Calculated properties

When intermetallic Y2MgPd9 (space group P4/mmm, #123) is calculated with DFT (r2SCAN), the elastic constant (C11) is 173 GPa, the elastic constant (C12) is 118 GPa, the elastic constant (C13) is 122 GPa, the elastic constant (C33) is 171 GPa, the elastic constant (C44) is 71.6 GPa and the elastic constant (C66) is 66.7 GPa. We ran hybrid DFT (HSE06) on Mg2HfGa (space group P4/mmm) and found that its bulk modulus is 77 GPa. When Mg2ScO3 (magnesium scandium oxide) (space group Immm, #71) is calculated with DFT (r2SCAN), the resistivity at 300 K of a square wire 8 nm wide in r2SCAN, with any correction for spin-orbit coupling is 31.7 μΩ cm, the Drude lifetime of the electrons at 300 K in r2SCAN, with any correction for spin-orbit coupling is 8.9 fs, the phonon-limited resistivity at 77 K by Ziman's formula in r2SCAN, with any correction for spin-orbit coupling is 4.98 μΩ cm, the plasma energy in r2SCAN, with any correction for spin-orbit coupling is 3.60 eV, the rise of the phonon-limited resistivity with temperature at 300 K in r2SCAN, with any correction for spin-orbit coupling is 0.399 % per K and the ratio of the highest to the lowest resistivity by direction in r2SCAN, with any correction for spin-orbit coupling is 28.56. When amorphous Si0.52Ge0.34Al0.14O1.93 is calculated with r²SCAN+rVV10 (remark: a learned potential made the glass), the electronic dielectric constant is 2.42 and the static dielectric constant is 5.15. When Na3ReF8 (space group I4/mmm) is calculated with DFT (r2SCAN), the net moment is 0.00 μB/atom. We ran DFT (r2SCAN) on Y4RhIr3 (space group P4/mmm) and found that its states at the Fermi level per eV per atom of its element (Y 4d) is 0.14, its states at the Fermi level per eV per atom of its element (Rh 4d) is 0.40 and its states at the Fermi level per eV per atom of its element (Ir 5d) is 0.33. We ran DFT (r2SCAN) on intermetallic La2Ni2ZnGa3 (space group Cmmm, #65) and found that its elastic constant (C44) is 37.4 GPa, its elastic constant (C55) is 20.0 GPa and its elastic constant (C66) is 49.5 GPa. When Ni6Rh2Pt (space group C2/m) is calculated with DFT (r2SCAN), the calculated band gap is 0.00 eV.